First-principles data

La5Au (space group P4/mmm)
functional: SevenNet-0 (machine-learned potential)
conventional cell volume (6 atoms): 205.5 Å³

FeCoIrAl (space group P4/nmm)
functional: r2SCAN meta-GGA
volume of the conventional unit cell (Z = 2): 100.4 Å³
volume per atom: 12.55 Å³

chalcocyanite (copper sulfate)
functional: GGA-PBEsol
cell volume: 273.8 Å³
number of formula units Z: 4
volume per atom: 11.41 Å³

β-antimony tetroxide
functional: MACE-MPA-0 (machine-learned potential)
unit cell volume (24 atoms): 332.1 Å³

RhCuAl (space group Fmmm)
functional: r2SCAN meta-GGA
unit cell volume (Z = 8): 379.6 Å³

Ti3NbP5 (space group P3m1)
functional: r2SCAN+rVV10
unit cell volume: 1122 Å³
number of formula units Z: 8
volume per atom: 15.58 Å³

fluorite-type cobalt disilicide (space group No. 225)
functional: PET-OMAD-S (machine-learned potential)
conventional cell volume: 150.0 Å³
number of atoms in the cell: 12
volume per atom: 12.50 Å³

SrCa$_3$Sn$_2$O$_8$ (space group No. 6)
functional: GGA-PBEsol
conventional cell volume: 186.9 Å³
number of atoms in the cell: 14